Calculated properties

- SrAu2Si2 (I4/mmm): r²SCAN formation energy -0.4 eV per atom
- BaSrZnN2 (I4mm): r²SCAN (remark: signs depend on the cell's orientation) piezoelectric stress coefficient (e15) 0.21 C/m², piezoelectric stress coefficient (e31) 0.40 C/m², piezoelectric stress coefficient (e33) -0.41 C/m²
- amorphous Ge13As8Te72Se7: r2SCAN with HSE06's shift (remark: a learned potential made the glass) refractive index at 1550 nm 4.353
- MnVO4 (Cmcm): HSE calculated least direct gap 1.72 eV